K2NaSbCl6 [P21/c], (100) surface plane by r2SCAN => E<sub>surf</sub> 0.21 J/m^2
Ti<sub>3</sub>NbC<sub>3</sub>H [R3m] by r2SCAN => bulk elastic modulus 227 GPa
BaPbV<sub>2</sub>O<sub>7</sub> [Cc] by r²SCAN+rVV10 => formation energy from the elements -2.64 eV atom⁻¹
cubic perovskite potassium magnesium hydride, at a temperature of 300 K by r2SCAN => phonon frequency below which 50% of the heat is carried 85 cm⁻¹, phonon frequency below which 90% of the heat is carried 240 cm⁻¹
MgZnSe<sub>2</sub> [Pmn2<sub>1</sub>], p-type carriers by HSE06 + spin-orbit coupling => peak thermoelectric power factor per relaxation time at room temperature 8.6 ×10¹⁰ W/(m K² s), peak thermoelectric power factor per relaxation time at 600 K 23 ×10¹⁰ W/(m K² s), peak thermoelectric power factor per relaxation time at 900 K 42 ×10¹⁰ W/(m K² s)
Cr<sub>3</sub>N<sub>2</sub> [R-3m] by PBEsol+DMFT => largest persistent d-electron local moment in the paramagnet 0.282 μB, max. instantaneous d moment 1.961 μB, mass enhancement m*/m 1.401
Sr<sub>2</sub>Rh [Fm-3m], (110) facet, top layer a half-occupied layer of Sr<sub>2</sub>Rh, then Sr<sub>2</sub>Rh by r2SCAN => directionally averaged tensile surface stress 0.9 N/m
monoclinic barium iridate [C2/m] by r2SCAN => ħω_p 0.49 eV, rms band velocity at the Fermi level 0.64 ×10⁵ m/s, ρλ 149 ×10⁻¹⁶ Ω m², minimum plasma frequency 0.35 eV, maximum Drude plasma frequency 0.63 eV, best-axis ρλ 83.4 ×10⁻¹⁶ Ω m²
Sr<sub>2</sub>NbN<sub>3</sub> [C2/c], N interstitial (N<sub>i</sub>) by HSE06 (remark: further charges may be stable) => charge-state transition level (−/3−) referenced to the VBM 3.25 eV, charge-state transition level (−/3−) under the CBM 0.11 eV
rock salt niobium monocarbide [Fm-3m] by r2SCAN => 400–700 nm absorption cross section per volume of a sphere in water in the small-particle limit 19 μm²/μm³, 700–1350 nm absorption cross section per volume of a sphere in water in the small-particle limit 6.5 μm²/μm³
PbSn<sub>0.75</sub>Ti<sub>0.25</sub>O<sub>3</sub>/PbHfO<sub>3</sub> interface on a (001) BaHf<sub>0.5</sub>Ti<sub>0.5</sub>O<sub>3</sub> substrate by a dielectric-dependent hybrid + spin-orbit coupling (remark: this method failed a lab check: barrier for electrons) => electron barrier from the first layer into the second layer 0.471 eV
PbB2HfS6 [R-3] by HSE06 => lowest zone-center optical phonon frequency (negative if imaginary) 37.88 cm⁻¹
Sc3HfNi2 [Pmc21] by r2SCAN => calculated band gap 0.00 eV
ScGe (scandium monogermanide) [I4<sub>1</sub>/amd] by r2SCAN => unsigned quadrupole coupling constant (QCC) of Ge 44.7 MHz, highest pure quadrupole resonance frequency of germanium 7.45 MHz
Hf<sub>4</sub>Co<sub>2</sub>Ga<sub>5</sub> [P2/m] by r2SCAN => g(E<sub>F</sub>) 0.41 per eV per atom
NdMoO<sub>4</sub>Br [P-1], F atom occupying an O lattice site (F<sub>O</sub>), Wyck. 2i, x/a = 0.19, y/b = 0.43, z/c = 0.7 by r²SCAN with HSE06 band edges (remark: further charges may be stable) => ZPL (h⁺ capture at q = 0) 2.08 eV, structural relaxation energy after a defect of charge 0 captures a hole 1.26 eV, average vibrational quantum for hole capture by a center of charge 0 60 meV, classical NMP hole-capture barrier (initial charge state 0) 0.13 eV, peak photon energy emitted if hole capture by the 0 charge state is radiative 0.82 eV, emission linewidth at room temperature for hole capture by the 0 charge state 0.72 eV